First-principles data

crystal, symmetry, theory, result
Sc₂InGaO₆, R3, PBEsol, unit cell volume (hexagonal axes) 341.4 Å³; number of atoms in the cell 30; volume per atom 11.38 Å³
γ-La, -, r2SCAN, unit cell volume (2 atoms) 76.51 Å³
Sc₂BC₂, I4/mmm, r2SCAN, unit cell volume 118.4 Å³; number of formula units Z 2
TiNb₂O₇, P-1, r2SCAN, unit cell volume 801.0 Å³; number of atoms in the cell 60
Ti₄V₃, P2₁/m, r2SCAN, unit cell volume (Z = 2) 227.1 Å³
CaRhP, P4₂/mmc, r2SCAN, unit cell volume (6 atoms) 137.9 Å³
FeIrCuZn, F-43m, PET-OMat-S (machine-learned potential), unit cell volume 211.7 Å³; number of formula units Z 4; volume per atom 13.23 Å³
ErAu3Al7, R-3c, r2SCAN, "unit cell volume (hexagonal axes, Z = 6) 1169 Å³; volume per atom 17.71 Å³"
PbCdSSe, R3m, PBE, unit cell volume (hexagonal axes) 300.9 Å³; number of atoms in the cell 12; volume per atom 25.08 Å³
Li₅Co₂H₁₃, R-3, PBE, unit cell volume (hexagonal axes) 431.4 Å³; number of formula units Z 3; volume per atom 7.190 Å³
InMo3Te3, P63/m, r2SCAN, unit cell volume 367.2 Å³; number of formula units Z 2
CdZn₄S₂Se₃, I-4m2, r2SCAN, unit cell volume 450.1 Å³; number of formula units Z 2
SrCa₃Ag₈, Cm, SevenNet-l3i5 (machine-learned potential), unit cell volume 590.9 Å³; number of formula units Z 2
Ba3SbO6, R-3, r2SCAN, unit cell volume (hexagonal axes) 525.9 Å³; number of atoms in the cell 30; volume per atom 17.53 Å³
Hf₃Au₂N₂, Pmmn, r2SCAN, unit cell volume 206.5 Å³; number of formula units Z 2; volume per atom 14.75 Å³
GeSi₆C₃, R3m, r²SCAN+rVV10, unit cell volume (hexagonal axes) 424.5 Å³; number of atoms in the cell 30; volume per atom 14.15 Å³